DFT results

Calculations on Cd4PbS5 (I4/mmm) with r²SCAN yield a unit cell volume (Z = 2) of 432.6 Å³.
Calculations on ZrHf3Cl8 (R3m) with PET-OMat-S+D3(BJ) (machine-learned potential) yield a unit cell volume (hexagonal axes, 36 atoms) of 746.2 Å³.
With r2SCAN+U+rVV10, we obtain for W2Y5O12 (C2/m) a unit cell volume (38 atoms) of 499.3 Å³ and a volume per atom of 13.14 Å³.
With r²SCAN, we obtain for CuMoF6 (R-3) a unit cell volume (hexagonal axes) of 304.0 Å³ and a number of atoms in the cell of 24.
Calculations on CoTe7S8O32 (P1) with r²SCAN yield a unit cell volume of 720.0 Å³ and a number of formula units Z of 1.
With r²SCAN, we obtain for RhCoS4 (P21/c) a unit cell volume of 180.5 Å³, a number of atoms in the cell of 12 and a volume per atom of 15.04 Å³.
With GGA-PBE, we obtain for W2FeBe3 (P63/mmc) a unit cell volume of 131.4 Å³, a number of formula units Z of 2 and a volume per atom of 10.95 Å³.
Calculations on Ga4Pd2RhBa (R-3m) with MACE-MPA-0 (machine-learned potential) yield a unit cell volume (hexagonal axes) of 477.4 Å³ and a number of formula units Z of 3.
With r²SCAN, we obtain for inverse perovskite InCe3N a unit cell volume of 124.5 Å³, a number of atoms in the cell of 5 and a volume per atom of 24.89 Å³.
With r2SCAN+rVV10, we obtain for CsTe4 (P21/c) a unit cell volume (Z = 4) of 810.6 Å³ and a volume per atom of 40.53 Å³.
With r²SCAN, we obtain for UCsO3 (Pm-3m) a unit cell volume of 84.40 Å³, a number of formula units Z of 1 and a volume per atom of 16.88 Å³.
With SevenNet-0 (machine-learned potential), we obtain for SnZrHfO6 (P3m1) a unit cell volume (Z = 1) of 101.8 Å³ and a volume per atom of 11.31 Å³.
With WC, we obtain for CuAsO4 (I-4) a unit cell volume of 154.6 Å³ and a number of formula units Z of 2.
With r²SCAN, we obtain for Hf27N26 (Fm-3m) a unit cell volume of 2502 Å³ and a number of atoms in the cell of 212.
Calculations on zavaritskite (BiOF) (P4/nmm) with r²SCAN yield a unit cell volume (6 atoms) of 87.00 Å³ and a volume per atom of 14.50 Å³.
Calculations on HgSn2PbSe4 (P2/m) with GGA-PBEsol yield a unit cell volume of 207.8 Å³ and a number of formula units Z of 1.
With GGA-PBEsol, we obtain for SbBP2 (P3m1) a unit cell volume (Z = 1) of 69.03 Å³.
With HSE, we obtain for Cu3Ni12Co (P4/mmm) a unit cell volume (Z = 1) of 177.4 Å³ and a volume per atom of 11.09 Å³.
With PET-OMat-S (machine-learned potential), we obtain for Sn4Zn (Ccce) a unit cell volume of 519.0 Å³, a number of atoms in the cell of 20 and a volume per atom of 25.95 Å³.
With r²SCAN, we obtain for KCuTe (P4/nmm) a unit cell volume (6 atoms) of 162.6 Å³.
With HISS, we obtain for FrAgF5 (C2/m) a unit cell volume of 268.1 Å³ and a number of formula units Z of 2.
Calculations on TeSnO4 (Cmmm) with GGA-PBEsol yield a unit cell volume of 160.9 Å³ and a number of formula units Z of 2.
With GGA-PBEsol, we obtain for WCo3PtFe3 (P-4m2) a unit cell volume (Z = 1) of 93.78 Å³.
Calculations on PbPd2Sc (Fm-3m) with GGA-PBEsol yield a unit cell volume (Z = 4) of 286.1 Å³ and a volume per atom of 17.88 Å³.
Calculations on MnSiO2(OH)2 (P21) with GGA-PBE yield a unit cell volume of 210.4 Å³ and a number of formula units Z of 2.
With r²SCAN, we obtain for Ir4Sc3PaSb4 (P-43m) a unit cell volume (Z = 1) of 261.7 Å³.
With r²SCAN, we obtain for Cd7HgS6Se2 (P3m1) a unit cell volume (16 atoms) of 422.0 Å³.
With r²SCAN, we obtain for BeCeLaN3 (P21/m) a unit cell volume of 174.5 Å³ and a number of formula units Z of 2.
With SevenNet-0+D3(BJ) (machine-learned potential), we obtain for In2HgS4 (I-4) a unit cell volume (14 atoms) of 356.9 Å³ and a volume per atom of 25.49 Å³.
Calculations on Hf2SSe3 (Pmn21) with PET-OMAD-S+D3(BJ) (machine-learned potential) yield a unit cell volume (12 atoms) of 268.0 Å³.
With TPSS, we obtain for GaAl4InN6 (Pm) a unit cell volume of 138.3 Å³, a number of atoms in the cell of 12 and a volume per atom of 11.52 Å³.
Calculations on NaNbO3 (Pnma) with LDA yield a unit cell volume (Z = 4) of 226.5 Å³.